{"formula": "Na3BiSbCl9", "sg": "P3m1", "xc": "PET-MAD-S 1.6 (machine-learned potential)", "volume of the conventional unit cell (14 atoms) [Å³]": 476.1}
{"formula": "TlCu4Mg7Al4Se16", "sg": "P2", "xc": "r²SCAN", "volume of the conventional unit cell (Z = 2) [Å³]": 1563, "volume per atom [Å³]": 24.42}
{"formula": "Co2Ir5Ge", "sg": "Amm2", "xc": "r²SCAN", "volume of the conventional unit cell [Å³]": 216.8, "number of atoms in the cell": 16, "volume per atom [Å³]": 13.55}
{"formula": "Zr7B3", "sg": "R-3m", "xc": "r²SCAN", "volume of the conventional unit cell (hexagonal axes) [Å³]": 1050, "number of formula units Z": 6}